First-principles data

compound & symmetry & method & result \\
\hline
Cd₃ZnS₂Se₂ & R3m, rhombohedral & r2SCAN+D3(BJ)-ATM & volume of the unit cell (hexagonal axes) 605.3 Å³; number of atoms in the cell 24 \\
YBi₂O₄Br & P4/mmm, tetragonal & r2SCAN+rVV10 & unit-cell volume (Z = 1) 136.7 Å³ \\
Hg2Zn3S3Te2 & R3m & HSE & unit-cell volume (hexagonal axes, 30 atoms) 772.6 Å³ \\
intermetallic HfAgAu₆ & C2/m, monoclinic & r²SCAN & volume of the conventional unit cell (16 atoms) 284.0 Å³ \\
Nb2CAs MAX phase & P63/mmc & r2SCAN+D3 & cell volume 113.4 Å³; number of formula units Z 2; volume per atom 14.18 Å³ \\
copper hafnium phosphide (Cu₂HfP₂) & P3̄m1, trigonal & WC & unit cell volume (5 atoms) 75.15 Å³ \\
half-Heusler TiPtGe & F-43m & MACE-MPA-0 (machine-learned potential) & volume of the conventional unit cell (Z = 4) 215.5 Å³ \\
Yb₂CdS₄ thiospinel & - & vdW-DF-cx & unit cell volume (56 atoms) 1349 Å³ \\
V₃SiC₂ & P6₃/mmc, hexagonal & r²SCAN & cell volume 125.3 Å³; number of atoms in the cell 12; volume per atom 10.44 Å³ \\
lanthanum rhodium antimonide (LaRhSb) & F4̄3m, cubic & r²SCAN & unit-cell volume 308.9 Å³; number of formula units Z 4 \\
strontium barium hydride (SrBaH₄) & P4/mmm, tetragonal & GGA-PBE & unit cell volume 113.4 Å³; number of atoms in the cell 6 \\
Sn2Sb2Te4S & P-3m1 & r2SCAN+rVV10 & conventional cell volume 275.2 Å³; number of formula units Z 1 \\
MgZr3Pt2PdAl2 & Amm2 & r2SCAN+SOC & conventional cell volume (18 atoms) 325.6 Å³; volume per atom 18.09 Å³ \\
Cd₂OS & I4̄2d, tetragonal & r2SCAN+U & unit cell volume 324.2 Å³; number of atoms in the cell 16 \\
scandium nickel antimonide (ScNi₄Sb) & F4̄3m, cubic & PET-OMat-S (machine-learned potential) & unit-cell volume (Z = 4) 329.6 Å³ \\
Ni₂GeSi & Pmm2, orthorhombic & SevenNet-l3i5 (machine-learned potential) & unit cell volume 49.83 Å³; number of formula units Z 1 \\